DFT results

Crystal & Symmetry & Functional & Total moment μ$_{tot}$ [μB per formula unit] \\
\hline
GaNb$_4$ScSi$_3$ & Pc & r2SCAN meta-GGA & 0.00 \\